Simulation summary

Tl₂CdSnTe₄ (I4̄2m) was studied in r2SCAN+rVV10, where its E_hull equals 0.0 meV per atom, its crystal binding energy relative to isolated atoms equals 2.82 eV atom⁻¹, its mass density equals 7.31 g/cm³ and its formation energy per atom including spin-orbit coupling equals -0.345 eV atom⁻¹.
Within MVS, NaScGeBr3Cl3 (P1) (remark: doubtful) is found to have an electron effective mass of 7.12 m0.
Within r2SCAN meta-GGA, the Mössbauer signal from 119Sn nuclei in Ca₂AlSn (P2₁/m) is found to have a chemical isomer shift of tin relative to SnO₂ or CaSnO₃ of 1.85 mm/s, a Sn quadrupole splitting of 0.18 mm/s, an EFG tensor eigenvalue V_zz for Sn of -2.15 ×10²¹ V/m² and an EFG asymmetry parameter η at the Sn site of 0.14.
La2Co2Ge (R-3m) was studied in OFR2, where its computed VBM–CBM gap equals 0.0 eV.
Within r2SCAN meta-GGA, La₃CeCu₂O₈ (Amm2) (remark: doubtful: the average over energy may be far from the value at the Fermi level itself, and can even change the other way) is found to have a density of states within about 0.4 eV of the Fermi energy of 0.422 states/eV per atom.
In₂GaI₈ (C2/m) was studied in r2SCAN+rVV10 shifted to the HSE06 gap, where its computed E_onset − E_g equals 0.15 eV, its direct absorption edge (α = 10 μm⁻¹) equals 0.77 eV, its absorption coefficient at 589 nm from direct transitions equals 9.5 per μm and its ideal solar conversion efficiency of a 0.5 micron thick PV cell without phonon-assisted absorption equals 8.3 %.
Ba₂Mg₆PdZn (Fm3̄m) was studied in r2SCAN meta-GGA, where its EFG tensor eigenvalue V_zz for Ba equals 0.00 ×10²¹ V/m², its EFG tensor eigenvalue V_zz for Mg equals -2.86 ×10²¹ V/m², its EFG asymmetry parameter η at the Mg site equals 0.00, its Mg quadrupolar coupling magnitude equals 13.7 MHz, its highest Mg NQR frequency equals 4.12 MHz and its EFG tensor eigenvalue V_zz for Pd equals 0.00 ×10²¹ V/m².
Holes in Li2Si (R-3m) was studied in r2SCAN + SOC (remark: The undoped crystal's own electrons and holes change the coefficient by 10 μV/K or more up to 10²¹ per cm³ at 300 K, up to 10²¹ at 600 K and up to 10²¹ at 900 K, and the second set's often at heavier doping and lower temperature too. Those values, of which some even have their sign reversed, hang on the overlap, and on giving electrons and holes the same relaxation time. r2SCAN can close a real gap. HSE06 gives these bands no gap), where its Seebeck coefficient α for a doping density of 1e+18/cm³ at 600 K equals -5 μV/K, its Seebeck coefficient α for a doping density of 1e+19/cm³ at 600 K equals -5 μV/K, its Seebeck coefficient α for a doping density of 1e+20/cm³ at 600 K equals -5 μV/K and its Seebeck coefficient α for a doping density of 1e+21/cm³ at 600 K equals -6 μV/K.
Within r2SCAN meta-GGA, Ca₃CrN₄ (Pnma) is found to have a heat of formation of -1.1 eV atom⁻¹.
Within PBEsol+U, SrMnSbF (P4/nmm) is found to have a highest polar LO phonon frequency of 328 cm^-1.
Within r2SCAN meta-GGA, La2YIr4Ge3 (P-4m2) is found to have a (ρλ)_max (worst transport axis) of 24.9 ×10⁻¹⁶ Ω m².
Within r2SCAN + SOC, Ni₁₂Ga₃Ge (P4/mmm) is found to have an anisotropy constant K of 0.0080 MJ/m³, a magnetic anisotropy ΔE of 0.0007 meV per magnetic atom and a spin part of the magnetisation of 0.22 T.
Within r2SCAN meta-GGA, Sr₂AgAu₃Zn₄ (P4̄m2) is found to have an EFG tensor eigenvalue V_zz for Sr of 1.25 ×10²¹ V/m², an EFG asymmetry parameter η at the Sr site of 0.46, a Sr quadrupolar coupling magnitude of 9.24 MHz, a highest Sr NQR frequency of 1.51 MHz, an EFG tensor eigenvalue V_zz for Ag of 6.56 ×10²¹ V/m² and an EFG asymmetry parameter η at the Ag site of 0.00.
CeOsSi (P4/nmm) was studied in r2SCAN meta-GGA, where its average Bader volume per Ce atom equals 23.6 Å^3, its average Bader volume per Os atom equals 20.2 Å^3 and its average Bader volume per Si atom equals 17.5 Å^3.
Within r2SCAN meta-GGA, Cu₂VO₃(PO₄) (Cm) is found to have an E_hull of 8 meV per atom, a crystal binding energy relative to isolated atoms of 5.09 eV atom⁻¹ and a mass density of 4.04 g/cm³.
Within r2SCAN meta-GGA, the (Co_Si + Si_Co) defect complex in CoSi₂ (Cmce) (charge: 0) is found to have a site-exchange energy for two neighboring atoms of 2.78 eV.